Calculated properties

orthorhombic Fe$_2$BaOS$_2$ (#59) was studied in r2SCAN, where its calculated E$_g$ equals 0.56 eV.